DFT results

formula  symmetry  case  functional  remark  result
VCo3Pd2 (001) surface  C2/m, no. 12  -  r2SCAN  -  vacuum work function 4.6 eV
Li2Mn2N3  C2/m  -  HSE06  -  theoretical bandgap energy 0.0 eV
SrLa2SnO  P4/mmm, no. 123  -  r²SCAN+rVV10  -  stiffness matrix element C11 133 GPa; stiffness matrix element C12 44.3 GPa; stiffness matrix element C13 37.2 GPa; stiffness matrix element C33 110 GPa; stiffness matrix element C44 38.3 GPa; stiffness matrix element C66 31.4 GPa
TlTeH  P-1, no. 2  (100) in-plane biaxial strain of +0.8%  rVV10  -  distance from hydrogen to the furthest atom in its first coordination sphere 0.753 angstrom
CaAsO3  P-1, no. 2  -  r2SCAN  -  electron occupation of the 4s subshell per arsenic atom 0.9; DOS-weighted average of E − E_VBM over occupied As 4s states -7.32 eV; electron occupation of the 4p subshell per arsenic atom 1.5; DOS-weighted average of E − E_VBM over occupied As 4p states -4.12 eV; electron occupation of the 2p subshell per oxygen atom 5.1; DOS-weighted average of E − E_VBM over occupied O 2p states -2.61 eV
In5As4Sb  R3m  -  PBEsol  -  elastic constant C44 21.65 GPa; νH 0.302; empirically predicted hardness HV 3.603 GPa; polycrystalline longitudinal elastic wave velocity vl 3.870 km s⁻¹; shear sound speed (polycrystalline) 2.062 km s⁻¹; Debye temperature from elastic constants 222.1 K
CuAu14Si  Amm2  -  r2SCAN  -  mean Bader effective charge QB of Cu 0.43 e; mean Bader effective charge QB of Au -0.10 e; mean Bader effective charge QB of Si 1.01 e
ZrMo2N3  P4/nmm  -  PBEsol  without LO-TO splitting  top zone-centre optical mode 607 cm⁻¹